According to HSE06 + spin-orbit coupling, negative charge carriers (e⁻) in BaSi₂O₂N₂ [Pbcn, #60] has an absolute Seebeck coefficient S(T = 900 K) at doping level N = 1e+18 cm⁻³ of -626 uV/K, an absolute Seebeck coefficient S(T = 900 K) at doping level N = 1e+19 cm⁻³ of -427 uV/K, an absolute Seebeck coefficient S(T = 900 K) at doping level N = 1e+20 cm⁻³ of -230 uV/K and an absolute Seebeck coefficient S(T = 900 K) at doping level N = 1e+21 cm⁻³ of -54 uV/K.
According to r2SCAN + spin-orbit coupling, free holes in Ba₂H₃Br [P3̄m1, #164] has an absolute Seebeck coefficient S(T = 900 K) at doping level N = 1e+18 cm⁻³ of 595 uV/K, an absolute Seebeck coefficient S(T = 900 K) at doping level N = 1e+19 cm⁻³ of 396 uV/K, an absolute Seebeck coefficient S(T = 900 K) at doping level N = 1e+20 cm⁻³ of 200 uV/K and an absolute Seebeck coefficient S(T = 900 K) at doping level N = 1e+21 cm⁻³ of 40 uV/K.
According to r2SCAN + spin-orbit coupling, free holes in RhCuS₂ [R3̄m, #166] (remark: The undoped crystal's own electrons and holes change the coefficient by 10 μV/K or more up to 10¹⁸ per cm³ at 600 K and up to 10¹⁹ at 900 K, and the second set's often at heavier doping and lower temperature too. Those values, of which some even have their sign reversed, hang on the gap, and on giving electrons and holes the same relaxation time. r2SCAN usually makes a gap too narrow. HSE06 gives these bands a gap of 1.65 eV) has an absolute Seebeck coefficient S(T = 900 K) at doping level N = 1e+18 cm⁻³ of -189 uV/K, an absolute Seebeck coefficient S(T = 900 K) at doping level N = 1e+19 cm⁻³ of 472 uV/K, an absolute Seebeck coefficient S(T = 900 K) at doping level N = 1e+20 cm⁻³ of 412 uV/K and an absolute Seebeck coefficient S(T = 900 K) at doping level N = 1e+21 cm⁻³ of 217 uV/K.
According to r2SCAN + spin-orbit coupling, electrons in Ca3InP3 [Pnma] has an absolute Seebeck coefficient S(T = 900 K) at doping level N = 1e+18 cm⁻³ of -576 uV/K, an absolute Seebeck coefficient S(T = 900 K) at doping level N = 1e+19 cm⁻³ of -379 uV/K, an absolute Seebeck coefficient S(T = 900 K) at doping level N = 1e+20 cm⁻³ of -192 uV/K and an absolute Seebeck coefficient S(T = 900 K) at doping level N = 1e+21 cm⁻³ of -60 uV/K.
According to HSE06 + spin-orbit coupling, electrons in Cd(N2H5)2(SO4)2 [P-1] has an absolute Seebeck coefficient S(T = 900 K) at doping level N = 1e+18 cm⁻³ of -614 uV/K, an absolute Seebeck coefficient S(T = 900 K) at doping level N = 1e+19 cm⁻³ of -417 uV/K, an absolute Seebeck coefficient S(T = 900 K) at doping level N = 1e+20 cm⁻³ of -225 uV/K and an absolute Seebeck coefficient S(T = 900 K) at doping level N = 1e+21 cm⁻³ of -72 uV/K.
According to r2SCAN + spin-orbit coupling, free holes in ZnHg₂O₃ [Cmc2₁, #36] (remark: The undoped crystal's own electrons and holes change the coefficient by 10 μV/K or more up to 10²⁰ per cm³ at 300 K, up to 10²⁰ at 600 K and up to 10²¹ at 900 K, and the second set's often at heavier doping and lower temperature too. Those values, of which some even have their sign reversed, hang on the gap, and on giving electrons and holes the same relaxation time. r2SCAN usually makes a gap too narrow. HSE06 gives these bands a gap of 0.08 eV) has an absolute Seebeck coefficient S(T = 900 K) at doping level N = 1e+18 cm⁻³ of -56 uV/K, an absolute Seebeck coefficient S(T = 900 K) at doping level N = 1e+19 cm⁻³ of -51 uV/K, an absolute Seebeck coefficient S(T = 900 K) at doping level N = 1e+20 cm⁻³ of 4 uV/K and an absolute Seebeck coefficient S(T = 900 K) at doping level N = 1e+21 cm⁻³ of 148 uV/K.
According to r2SCAN + spin-orbit coupling, negative charge carriers (e⁻) in Ba₆SrZrB₆O₁₈ [R3̄, #148] (remark: The electrons are so heavy that they may hop rather than move in bands, which the calculation assumes) has an absolute Seebeck coefficient S(T = 900 K) at doping level N = 1e+18 cm⁻³ of -799 uV/K, an absolute Seebeck coefficient S(T = 900 K) at doping level N = 1e+19 cm⁻³ of -601 uV/K, an absolute Seebeck coefficient S(T = 900 K) at doping level N = 1e+20 cm⁻³ of -402 uV/K and an absolute Seebeck coefficient S(T = 900 K) at doping level N = 1e+21 cm⁻³ of -200 uV/K.
According to HSE06 + spin-orbit coupling, electrons in KCaBe2(BO3)2F [P-31c] has an absolute Seebeck coefficient S(T = 900 K) at doping level N = 1e+18 cm⁻³ of -568 uV/K, an absolute Seebeck coefficient S(T = 900 K) at doping level N = 1e+19 cm⁻³ of -371 uV/K and an absolute Seebeck coefficient S(T = 900 K) at doping level N = 1e+20 cm⁻³ of -185 uV/K.
According to r2SCAN + spin-orbit coupling, negative charge carriers (e⁻) in ThNF [R3̄m, #166] has an absolute Seebeck coefficient S(T = 900 K) at doping level N = 1e+18 cm⁻³ of -748 uV/K, an absolute Seebeck coefficient S(T = 900 K) at doping level N = 1e+19 cm⁻³ of -550 uV/K, an absolute Seebeck coefficient S(T = 900 K) at doping level N = 1e+20 cm⁻³ of -352 uV/K and an absolute Seebeck coefficient S(T = 900 K) at doping level N = 1e+21 cm⁻³ of -158 uV/K.
At the HSE06 + spin-orbit coupling level, electrons in SrSn2O3 [Pcca] shows an absolute Seebeck coefficient S(T = 900 K) at doping level N = 1e+18 cm⁻³ of -696 uV/K, an absolute Seebeck coefficient S(T = 900 K) at doping level N = 1e+19 cm⁻³ of -497 uV/K, an absolute Seebeck coefficient S(T = 900 K) at doping level N = 1e+20 cm⁻³ of -300 uV/K and an absolute Seebeck coefficient S(T = 900 K) at doping level N = 1e+21 cm⁻³ of -112 uV/K.
According to r2SCAN + spin-orbit coupling, negative charge carriers (e⁻) in SnHfSr₂O₆ [P2₁/c, #14] has an absolute Seebeck coefficient S(T = 900 K) at doping level N = 1e+18 cm⁻³ of -606 uV/K, an absolute Seebeck coefficient S(T = 900 K) at doping level N = 1e+19 cm⁻³ of -411 uV/K, an absolute Seebeck coefficient S(T = 900 K) at doping level N = 1e+20 cm⁻³ of -237 uV/K and an absolute Seebeck coefficient S(T = 900 K) at doping level N = 1e+21 cm⁻³ of -106 uV/K.
According to r2SCAN + spin-orbit coupling, negative charge carriers (e⁻) in Mg₂Ca₂As₂O [I4/mmm, #139] has an absolute Seebeck coefficient S(T = 900 K) at doping level N = 1e+18 cm⁻³ of -507 uV/K, an absolute Seebeck coefficient S(T = 900 K) at doping level N = 1e+19 cm⁻³ of -312 uV/K and an absolute Seebeck coefficient S(T = 900 K) at doping level N = 1e+20 cm⁻³ of -137 uV/K.
At the HSE06 + spin-orbit coupling level, free holes in orthorhombic GeS₂ [Fdd2, #43] (remark: The holes are so heavy that they may hop rather than move in bands, which the calculation assumes) shows an absolute Seebeck coefficient S(T = 900 K) at doping level N = 1e+18 cm⁻³ of 852 uV/K, an absolute Seebeck coefficient S(T = 900 K) at doping level N = 1e+19 cm⁻³ of 653 uV/K, an absolute Seebeck coefficient S(T = 900 K) at doping level N = 1e+20 cm⁻³ of 455 uV/K and an absolute Seebeck coefficient S(T = 900 K) at doping level N = 1e+21 cm⁻³ of 256 uV/K.
According to r2SCAN + spin-orbit coupling, free holes in WCa₂O₅ [P2₁/c, #14] (remark: The holes are so heavy that they may hop rather than move in bands, which the calculation assumes) has an absolute Seebeck coefficient S(T = 900 K) at doping level N = 1e+18 cm⁻³ of 848 uV/K, an absolute Seebeck coefficient S(T = 900 K) at doping level N = 1e+19 cm⁻³ of 650 uV/K, an absolute Seebeck coefficient S(T = 900 K) at doping level N = 1e+20 cm⁻³ of 452 uV/K and an absolute Seebeck coefficient S(T = 900 K) at doping level N = 1e+21 cm⁻³ of 257 uV/K.
According to HSE06 + spin-orbit coupling, negative charge carriers (e⁻) in Sc₂CaS₄ [Pnma, #62] has an absolute Seebeck coefficient S(T = 900 K) at doping level N = 1e+18 cm⁻³ of -606 uV/K, an absolute Seebeck coefficient S(T = 900 K) at doping level N = 1e+19 cm⁻³ of -408 uV/K, an absolute Seebeck coefficient S(T = 900 K) at doping level N = 1e+20 cm⁻³ of -221 uV/K and an absolute Seebeck coefficient S(T = 900 K) at doping level N = 1e+21 cm⁻³ of -97 uV/K.
At the HSE06 + spin-orbit coupling level, holes in CaC2O4 [Pmna] (remark: The holes are so heavy that they may hop rather than move in bands, which the calculation assumes) shows an absolute Seebeck coefficient S(T = 900 K) at doping level N = 1e+18 cm⁻³ of 792 uV/K, an absolute Seebeck coefficient S(T = 900 K) at doping level N = 1e+19 cm⁻³ of 594 uV/K, an absolute Seebeck coefficient S(T = 900 K) at doping level N = 1e+20 cm⁻³ of 395 uV/K and an absolute Seebeck coefficient S(T = 900 K) at doping level N = 1e+21 cm⁻³ of 191 uV/K.
According to r2SCAN + spin-orbit coupling, negative charge carriers (e⁻) in In₂S [P31m, #157] (remark: The undoped crystal's own electrons and holes change the coefficient by 10 μV/K or more up to 10²⁰ per cm³ at 300 K, up to 10²⁰ at 600 K and up to 10²¹ at 900 K, and the second set's often at heavier doping and lower temperature too. Those values, of which some even have their sign reversed, hang on the overlap, and on giving electrons and holes the same relaxation time. r2SCAN can close a real gap. HSE06 gives these bands no gap) has an absolute Seebeck coefficient S(T = 900 K) at doping level N = 1e+18 cm⁻³ of 44 uV/K, an absolute Seebeck coefficient S(T = 900 K) at doping level N = 1e+19 cm⁻³ of 43 uV/K, an absolute Seebeck coefficient S(T = 900 K) at doping level N = 1e+20 cm⁻³ of 30 uV/K and an absolute Seebeck coefficient S(T = 900 K) at doping level N = 1e+21 cm⁻³ of -77 uV/K.
According to HSE06 + spin-orbit coupling, electrons in NaBaPdH3 [P63/mmc] has an absolute Seebeck coefficient S(T = 900 K) at doping level N = 1e+18 cm⁻³ of -752 uV/K, an absolute Seebeck coefficient S(T = 900 K) at doping level N = 1e+19 cm⁻³ of -554 uV/K, an absolute Seebeck coefficient S(T = 900 K) at doping level N = 1e+20 cm⁻³ of -357 uV/K and an absolute Seebeck coefficient S(T = 900 K) at doping level N = 1e+21 cm⁻³ of -170 uV/K.
According to r2SCAN + spin-orbit coupling, holes in CuC2NH2Br [P-1] (remark: The undoped crystal's own electrons and holes change the coefficient by 10 μV/K or more up to 10¹⁹ per cm³ at 900 K, and the second set's often at heavier doping and lower temperature too. Those values hang on the gap, and on giving electrons and holes the same relaxation time. r2SCAN usually makes a gap too narrow. HSE06 gives these bands a gap of 2.04 eV) has an absolute Seebeck coefficient S(T = 900 K) at doping level N = 1e+18 cm⁻³ of 36 uV/K, an absolute Seebeck coefficient S(T = 900 K) at doping level N = 1e+19 cm⁻³ of 511 uV/K, an absolute Seebeck coefficient S(T = 900 K) at doping level N = 1e+20 cm⁻³ of 420 uV/K and an absolute Seebeck coefficient S(T = 900 K) at doping level N = 1e+21 cm⁻³ of 222 uV/K.
At the r2SCAN + spin-orbit coupling level, negative charge carriers (e⁻) in SnPtS₄ [P2/m, #10] (remark: The undoped crystal's own electrons and holes change the coefficient by 10 μV/K or more up to 10¹⁸ per cm³ at 900 K, and the second set's often at heavier doping and lower temperature too. Those values hang on the gap, and on giving electrons and holes the same relaxation time. r2SCAN usually makes a gap too narrow. HSE06 gives these bands a gap of 1.82 eV) shows an absolute Seebeck coefficient S(T = 900 K) at doping level N = 1e+18 cm⁻³ of -724 uV/K, an absolute Seebeck coefficient S(T = 900 K) at doping level N = 1e+19 cm⁻³ of -546 uV/K, an absolute Seebeck coefficient S(T = 900 K) at doping level N = 1e+20 cm⁻³ of -351 uV/K and an absolute Seebeck coefficient S(T = 900 K) at doping level N = 1e+21 cm⁻³ of -171 uV/K.
At the HSE06 + spin-orbit coupling level, free holes in Ba₅P₂O₂ [Ima2, #46] shows an absolute Seebeck coefficient S(T = 900 K) at doping level N = 1e+18 cm⁻³ of 748 uV/K, an absolute Seebeck coefficient S(T = 900 K) at doping level N = 1e+19 cm⁻³ of 549 uV/K, an absolute Seebeck coefficient S(T = 900 K) at doping level N = 1e+20 cm⁻³ of 352 uV/K and an absolute Seebeck coefficient S(T = 900 K) at doping level N = 1e+21 cm⁻³ of 160 uV/K.
At the r2SCAN + spin-orbit coupling level, free holes in PdBa₂F₆ [Cmce, #64] (remark: The holes are so heavy that they may hop rather than move in bands, which the calculation assumes) shows an absolute Seebeck coefficient S(T = 900 K) at doping level N = 1e+18 cm⁻³ of 819 uV/K, an absolute Seebeck coefficient S(T = 900 K) at doping level N = 1e+19 cm⁻³ of 621 uV/K, an absolute Seebeck coefficient S(T = 900 K) at doping level N = 1e+20 cm⁻³ of 422 uV/K and an absolute Seebeck coefficient S(T = 900 K) at doping level N = 1e+21 cm⁻³ of 218 uV/K.
At the HSE06 + spin-orbit coupling level, holes in wurtzite CuI [P63mc] shows an absolute Seebeck coefficient S(T = 900 K) at doping level N = 1e+18 cm⁻³ of 645 uV/K, an absolute Seebeck coefficient S(T = 900 K) at doping level N = 1e+19 cm⁻³ of 447 uV/K, an absolute Seebeck coefficient S(T = 900 K) at doping level N = 1e+20 cm⁻³ of 256 uV/K and an absolute Seebeck coefficient S(T = 900 K) at doping level N = 1e+21 cm⁻³ of 100 uV/K.
According to HSE06 + spin-orbit coupling, holes in Cs2YbCl4 [I4/mmm] (remark: The holes are so heavy that they may hop rather than move in bands, which the calculation assumes) has an absolute Seebeck coefficient S(T = 900 K) at doping level N = 1e+18 cm⁻³ of 875 uV/K, an absolute Seebeck coefficient S(T = 900 K) at doping level N = 1e+19 cm⁻³ of 676 uV/K, an absolute Seebeck coefficient S(T = 900 K) at doping level N = 1e+20 cm⁻³ of 478 uV/K and an absolute Seebeck coefficient S(T = 900 K) at doping level N = 1e+21 cm⁻³ of 278 uV/K.
According to HSE06 + spin-orbit coupling, negative charge carriers (e⁻) in Ti₂Sr₂BaO₇ [I4/mmm, #139] has an absolute Seebeck coefficient S(T = 900 K) at doping level N = 1e+18 cm⁻³ of -649 uV/K, an absolute Seebeck coefficient S(T = 900 K) at doping level N = 1e+19 cm⁻³ of -450 uV/K, an absolute Seebeck coefficient S(T = 900 K) at doping level N = 1e+20 cm⁻³ of -254 uV/K and an absolute Seebeck coefficient S(T = 900 K) at doping level N = 1e+21 cm⁻³ of -76 uV/K.
At the HSE06 + spin-orbit coupling level, free holes in In₄Te₃ [Pnnm, #58] shows an absolute Seebeck coefficient S(T = 900 K) at doping level N = 1e+19 cm⁻³ of 278 uV/K, an absolute Seebeck coefficient S(T = 900 K) at doping level N = 1e+20 cm⁻³ of 158 uV/K and an absolute Seebeck coefficient S(T = 900 K) at doping level N = 1e+21 cm⁻³ of 66 uV/K.
At the r2SCAN + spin-orbit coupling level, holes in Ag5AuF6 [C2/m] (remark: The undoped crystal's own electrons and holes change the coefficient by 10 μV/K or more up to 10¹⁸ per cm³ at 600 K and up to 10²⁰ at 900 K, and the second set's often at heavier doping and lower temperature too. Those values, of which some even have their sign reversed, hang on the gap, and on giving electrons and holes the same relaxation time. r2SCAN usually makes a gap too narrow. HSE06 gives these bands a gap of 1.76 eV) shows an absolute Seebeck coefficient S(T = 900 K) at doping level N = 1e+18 cm⁻³ of -225 uV/K, an absolute Seebeck coefficient S(T = 900 K) at doping level N = 1e+19 cm⁻³ of 70 uV/K, an absolute Seebeck coefficient S(T = 900 K) at doping level N = 1e+20 cm⁻³ of 400 uV/K and an absolute Seebeck coefficient S(T = 900 K) at doping level N = 1e+21 cm⁻³ of 221 uV/K.
At the r2SCAN + spin-orbit coupling level, free holes in Ba₃Sb₂O [Pbam, #55] (remark: The undoped crystal's own electrons and holes change the coefficient by 10 μV/K or more up to 10¹⁸ per cm³ at 600 K and up to 10¹⁹ at 900 K, and the second set's often at heavier doping and lower temperature too. Those values, of which some even have their sign reversed, hang on the gap, and on giving electrons and holes the same relaxation time. r2SCAN usually makes a gap too narrow. HSE06 gives these bands a gap of 0.90 eV) shows an absolute Seebeck coefficient S(T = 900 K) at doping level N = 1e+19 cm⁻³ of 231 uV/K, an absolute Seebeck coefficient S(T = 900 K) at doping level N = 1e+20 cm⁻³ of 296 uV/K and an absolute Seebeck coefficient S(T = 900 K) at doping level N = 1e+21 cm⁻³ of 122 uV/K.
According to HSE06 + spin-orbit coupling, free holes in Mg₂Ba₂Sb₃ [C2/m, #12] has an absolute Seebeck coefficient S(T = 900 K) at doping level N = 1e+18 cm⁻³ of 150 uV/K, an absolute Seebeck coefficient S(T = 900 K) at doping level N = 1e+19 cm⁻³ of 360 uV/K, an absolute Seebeck coefficient S(T = 900 K) at doping level N = 1e+20 cm⁻³ of 195 uV/K and an absolute Seebeck coefficient S(T = 900 K) at doping level N = 1e+21 cm⁻³ of 31 uV/K.
At the r2SCAN + spin-orbit coupling level, negative charge carriers (e⁻) in kesterite ZnCu₂GeS₄ [I4̄, #82] (remark: The undoped crystal's own electrons and holes change the coefficient by 10 μV/K or more up to 10¹⁸ per cm³ at 900 K, and the second set's often at heavier doping and lower temperature too. Those values hang on the gap, and on giving electrons and holes the same relaxation time. r2SCAN usually makes a gap too narrow. HSE06 gives these bands a gap of 1.91 eV) shows an absolute Seebeck coefficient S(T = 900 K) at doping level N = 1e+18 cm⁻³ of -555 uV/K, an absolute Seebeck coefficient S(T = 900 K) at doping level N = 1e+19 cm⁻³ of -382 uV/K, an absolute Seebeck coefficient S(T = 900 K) at doping level N = 1e+20 cm⁻³ of -215 uV/K and an absolute Seebeck coefficient S(T = 900 K) at doping level N = 1e+21 cm⁻³ of -93 uV/K.
According to r2SCAN + spin-orbit coupling, electrons in LiSrBi [Pnma] (remark: The undoped crystal's own electrons and holes change the coefficient by 10 μV/K or more up to 10¹⁸ per cm³ at 600 K and up to 10¹⁹ at 900 K, and the second set's often at heavier doping and lower temperature too. Those values hang on the gap, and on giving electrons and holes the same relaxation time. r2SCAN usually makes a gap too narrow) has an absolute Seebeck coefficient S(T = 900 K) at doping level N = 1e+18 cm⁻³ of -7 uV/K, an absolute Seebeck coefficient S(T = 900 K) at doping level N = 1e+19 cm⁻³ of -317 uV/K, an absolute Seebeck coefficient S(T = 900 K) at doping level N = 1e+20 cm⁻³ of -269 uV/K and an absolute Seebeck coefficient S(T = 900 K) at doping level N = 1e+21 cm⁻³ of -105 uV/K.
According to r2SCAN + spin-orbit coupling, electrons in HgS [P63/m] (remark: The undoped crystal's own electrons and holes change the coefficient by 10 μV/K or more up to 10¹⁸ per cm³ at 300 K, up to 10¹⁹ at 600 K and up to 10¹⁹ at 900 K, and the second set's often at heavier doping and lower temperature too. Those values hang on the gap, and on giving electrons and holes the same relaxation time. r2SCAN usually makes a gap too narrow. HSE06 gives these bands a gap of 0.67 eV) has an absolute Seebeck coefficient S(T = 900 K) at doping level N = 1e+18 cm⁻³ of -55 uV/K, an absolute Seebeck coefficient S(T = 900 K) at doping level N = 1e+19 cm⁻³ of -97 uV/K and an absolute Seebeck coefficient S(T = 900 K) at doping level N = 1e+20 cm⁻³ of -65 uV/K.